First-principles data

PET-OMAD-S (machine-learned potential) predicts that SnSi3 [P3m1] has a unit cell volume of 92.99 Å³ and a number of formula units Z of 1. r²SCAN gives La2MoO4(SeO3)2 [P-1] a cell volume (Z = 2) of 458.7 Å³. r²SCAN predicts that NbRu2Cu [P4/mmm] has a unit cell volume (Z = 1) of 56.12 Å³. r²SCAN predicts that MnTe [Cmc21] has a cell volume V of 252.1 Å³ and a number of formula units Z of 4. DFT-LDA predicts that CsRb3O4 [C2] has a unit cell volume of 343.2 Å³ and a number of formula units Z of 2. r²SCAN predicts that AgAu3S2 [R-3m] has a unit cell volume (hexagonal axes, 18 atoms) of 433.8 Å³. r²SCAN gives AgIn3 [Pmmn] a cell volume V of 189.3 Å³, a number of formula units Z of 2 and a volume per atom of 23.67 Å³. r²SCAN+rVV10 gives Li2CeF6 [P-31m] a volume of the conventional unit cell (9 atoms) of 105.3 Å³ and a volume per atom of 11.70 Å³. GGA-PBE predicts that tetragonal K2SnCl6 has a conventional cell volume (18 atoms) of 546.8 Å³. MACE-MPA-0 (machine-learned potential) predicts that W3Co3Pt2 [Pmm2] has a conventional cell volume of 113.9 Å³ and a number of atoms in the cell of 8. r²SCAN+rVV10 gives LiAl5Sb5I [Pmn21] a cell volume (24 atoms) of 711.1 Å³. HSE gives ω-Mo a unit cell volume of 47.07 Å³ and a number of atoms in the cell of 3. vdW-DF3-opt1 predicts that InGa3N4 [P3m1] has a volume of the unit cell (8 atoms) of 99.54 Å³. r²SCAN gives NpNi4As2 [P42/mnm] a unit-cell volume (Z = 2) of 198.2 Å³. r²SCAN gives Ni8SiB2 [C2/m] a unit-cell volume (Z = 2) of 214.1 Å³. r²SCAN+rVV10 gives InSbSe3 [Cmc21] a unit cell volume of 536.2 Å³ and a number of atoms in the cell of 20.